Calculated properties

Ca2Pt4ZnGe3 (P-4m2) by r2SCAN meta-GGA → volume-normalized absorption cross section of a small nanosphere in water (400–700 nm) 26 μm²/μm³, volume-normalized absorption cross section of a small nanosphere in water (700–1350 nm) 6.1 μm²/μm³
Rh<sub>2</sub>TaIn (Pmmm, No. 47) by r2SCAN meta-GGA → volume-normalized absorption cross section of a small nanosphere in water (400–700 nm) 13 μm²/μm³, volume-normalized absorption cross section of a small nanosphere in water (700–1350 nm) 6.8 μm²/μm³
Mg<sub>5</sub>RhCu (Cmcm, No. 63) by r2SCAN meta-GGA → volume-normalized absorption cross section of a small nanosphere in water (400–700 nm) 19 μm²/μm³, volume-normalized absorption cross section of a small nanosphere in water (700–1350 nm) 4.0 μm²/μm³
Sc<sub>4</sub>CuZn (P4/mmm, No. 123) by r2SCAN meta-GGA → volume-normalized absorption cross section of a small nanosphere in water (400–700 nm) 23 μm²/μm³, volume-normalized absorption cross section of a small nanosphere in water (700–1350 nm) 7.3 μm²/μm³
ZrPd7Sn2 (I4/mmm) by r2SCAN meta-GGA → volume-normalized absorption cross section of a small nanosphere in water (400–700 nm) 13 μm²/μm³, volume-normalized absorption cross section of a small nanosphere in water (700–1350 nm) 4.0 μm²/μm³
Zn<sub>5</sub>Ga (Amm2, No. 38) by r2SCAN meta-GGA → volume-normalized absorption cross section of a small nanosphere in water (400–700 nm) 4.7 μm²/μm³, volume-normalized absorption cross section of a small nanosphere in water (700–1350 nm) 2.3 μm²/μm³
β-Sn by r2SCAN meta-GGA → volume-normalized absorption cross section of a small nanosphere in water (400–700 nm) 5.5 μm²/μm³, volume-normalized absorption cross section of a small nanosphere in water (700–1350 nm) 1.8 μm²/μm³
AgZn<sub>3</sub> (Pmm2, No. 25) by r2SCAN meta-GGA → volume-normalized absorption cross section of a small nanosphere in water (400–700 nm) 8.8 μm²/μm³, volume-normalized absorption cross section of a small nanosphere in water (700–1350 nm) 4.0 μm²/μm³
LaAgSn (P6<sub>3</sub>mc, No. 186) by r2SCAN meta-GGA → volume-normalized absorption cross section of a small nanosphere in water (400–700 nm) 16 μm²/μm³, volume-normalized absorption cross section of a small nanosphere in water (700–1350 nm) 2.7 μm²/μm³